P63mc ZnS(10-10) [4H polytype] on I4/mmm Bi2O2Se(101) | r2SCAN+rVV10 | work per unit area to separate the interface into two free surfaces 0.62 J/m² | minimum atom–atom distance between film and substrate 2.42 Å | interfacial dipole shift 0.99 eV
Zr2TiNi2Si3 [Cmc21] | MACE-MPA-0 (machine-learned potential) (remark: without LO-TO splitting) | highest optical phonon frequency at Γ 384 cm⁻¹
tetragonal intermetallic NiPt₅Ag₂ [I4/mmm] | r²SCAN | CIELAB lightness L* 86 | CIELAB a* 0.00 | b* 4 | chroma C* 4
non-crystalline Al₇B₆Co₆₈Y₁₉ | r²SCAN (remark: a learned potential made the glass) | specific heat capacity in the harmonic approximation at 500 K 0.405 kJ/(kg K) | specific heat capacity in the harmonic approximation at 600 K 0.409 kJ/(kg K)
Sc6MnAl2 [P-62m] | r2SCAN with spin–orbit coupling | E_MCA 0.078 meV per magnetic atom | magnetic polarization J (spin only) 0.08 T
tetragonal intermetallic La₂RhAgBi₄ [P-4m2] | r2SCAN+rVV10 | V/N 27.3 A^3/atom
trigonal Bi₃ScSi₆O₁₈ [P3] | r2SCANh | V/N 13.3 A^3/atom
MgLa3O [Pm-3m], neutral O vacancy, 40-atom cell | r²SCAN | avg. 1NN radial relaxation around the defect (+ outward, − inward) 0.071 Å | maximum change in position of a host atom 0.071 Å
orthorhombic CsAgSe₄ (cesium silver selenide) [P2₁2₁2₁] | r²SCAN | temperature derivative of the valence band maximum energy at 300 K without thermal expansion 0.32 meV/K | zero-point renormalization of the valence band maximum at fixed lattice parameters 33 meV | fixed-lattice ΔE_VBM(300 K) 112 meV
triclinic intermetallic Mg₇Ga₂Al₂ [P-1] | r²SCAN | real relative permittivity (n² − k²) at 633 nm -27 | ε_2 at 633 nm 32
tetragonal GaAlP₂ (gallium aluminum phosphide) [P-4m2] | PET-OMAD-S (machine-learned potential) | formation enthalpy -0.48 eV per atom
monoclinic Tl₅Br₄I [C2/m], (100) face, 20.3 Å thick | AM05 | surface energy per unit area 0.16 J/m²
hexagonal Zr₆PdSe₂ (zirconium palladium selenide) [P-62m], under an applied pressure of 15 GPa | LDA | density of states within about 0.2 eV of the Fermi energy 0.562 states/eV per atom
tetragonal intermetallic Ti₃Mn₂Fe [P4/mmm] | r²SCAN | mean ε2 over 800–2500 nm (interband only, no Drude term) 35
rhombohedral ScCr(BO₃)₂ [R-3] | r2SCAN+U | modulus of rigidity 101 GPa | modulus of elasticity in tension 257 GPa
La₀.₁₈₁₈Si₀.₁₈₁₈O₀.₆₃₆₄ glass, Pt(Si), mean of the individual site values | HSE06 (remark: this method missed its lab check; a learned potential made the glass) | unrelaxed charge transition level from E_VBM, 0 → -1 in the 0 geometry 3.57 eV | energy separation from the vertical 0 → -1 level up to the conduction band edge 2.26 eV | unrelaxed charge transition level from E_VBM, -1 → 0 in the -1 geometry 0.60 eV | energy separation from the vertical -1 → 0 level up to the conduction band edge 5.23 eV
n = 3 Ruddlesden-Popper Ca₄Ti₃O₁₀ | r²SCAN | maximum phonon wavenumber 809 cm⁻¹ | average phonon frequency ⟨ω⟩ 341 cm⁻¹ | Debye temperature θ_D from the average phonon frequency 655 K | largest phonon DOS gap 54 cm⁻¹ | zero-point energy (ZPE) 63.5 meV/atom | c_v at 298 K 0.718 kJ/(kg K)
orthorhombic intermetallic Ti₃Ga₂Al [Cmmm] | r²SCAN | elastic stiffness constant C44 119 GPa | elastic stiffness constant C55 120 GPa | elastic stiffness constant C66 74.1 GPa
GdGa3(BO3)4 [R32] | HSE06, on the structure from r2SCAN, of the electrons alone, at long wavelengths | birefringence magnitude 0.080 | refractive index (RI) 1.802
tetragonal La₂Pd₂O₅ (lanthanum palladium oxide) [P4₂/m], calculated at 600 K | r²SCAN | cubic anharmonicity of the forces at classical thermal amplitudes as a percentage of the harmonic term 23 | four-phonon share of heat-carrying phonon scattering in per cent 7 | wave-like tunneling share of κ_L in percent 10
cubic Fr₂LiPuI₆ (francium lithium plutonium iodide) [Fm-3m] | r2SCAN+rVV10 | magnitude of the Pu spin magnetic moment with spin-orbit coupling 4.73 Bohr magnetons
trigonal dihafnium sulfide [P-3m1] | r²SCAN | plasma frequency 3.5 eV | r.m.s. band velocity at the Fermi level 0.62 ×10⁶ m/s | spin-summed density of states at the Fermi energy 0.23 per eV per atom | electron-phonon coupling strength 0.21 | transport e-ph coupling strength (λ_tr) 0.24 | median phonon energy weighted by α_tr²F(ω)/ω 15 meV
orthorhombic intermetallic Ti₂Co₇ [Fmmm], (133) face | r²SCAN | surface energy per unit area 2.38 J/m²
trigonal GaGeAsSe [P3m1], calculated at 300 K | r2SCAN+rVV10 | median mean free path Λ of thermal energy carriers 98 nm | median v_g of heat-carrying phonons 2.2 km s⁻¹ | median relaxation time τ of the heat carriers 41 ps
monoclinic Mg₃W₃Si₄O₁₀S₆F₂ [Cm] | DD-r2SCANH with spin-orbit coupling | lowest direct band-to-band transition energy minus band gap in DD-r2SCANH 0.31 eV
tetragonal intermetallic CoPtGa₂ [P4/mmm] | r²SCAN | 3d orbital population per Co atom (occupied states) 8.0 | band center ε_3d − E_F of occupied Co states -2.07 eV | 5d orbital population per Pt atom (occupied states) 9.0 | band center ε_5d − E_F of occupied Pt states -4.11 eV | 4s orbital population per Ga atom (occupied states) 1.0 | band center ε_4s − E_F of occupied Ga states -8.13 eV
rhombohedral Mg₃Ni₇B₂ (magnesium nickel boride) [R-3m] | r²SCAN | imaginary dielectric function ε_2 (interband only) at 0.5 eV 81 | imaginary dielectric function ε_2 (interband only) at 0.75 eV 73 | imaginary dielectric function ε_2 (interband only) at 1 eV 60 | imaginary dielectric function ε_2 (interband only) at 1.25 eV 34 | imaginary dielectric function ε_2 (interband only) at 1.5 eV 29 | imaginary dielectric function ε_2 (interband only) at 2 eV 16
monoclinic RbTcF₅ (rubidium technetium fluoride) [C2/c] | r²SCAN | conduction-band density-of-states effective mass 7.5 m_e | CB effective density of states at 300 K 5.1e+20 per cm³ | energy distance to the next-lowest conduction band with the same spin orientation 0.31 eV | hole effective mass m_h* 10 m_e | hole density-of-states effective mass 9.8 m_e | N_V (300 K) 7.7e+20 per cm³
monoclinic Ca₂CuAs₂ (calcium copper arsenide) [C2/m] | HSE06 | calculated band gap 0.00 eV
Fe12Pd4N3 [P4/mmm] | r²SCAN | V/N 11.7 A^3/atom
rhombohedral Y₇FeCl₁₂ (yttrium iron chloride) [R-3] | r2SCAN+rVV10 | modulus of rigidity 11.4 GPa | modulus of elasticity in tension 29.1 GPa | Poisson's ratio ν 0.27 | ρ 3.41 g/cm^3 | K 19.8 GPa | A_U 1.2
orthorhombic intermetallic NbNiCu [Immm] | r²SCAN | reflectivity at 450 nm 65 % | reflectivity at 550 nm 59 % | reflectivity at 633 nm 53 % | reflectivity at 650 nm 53 %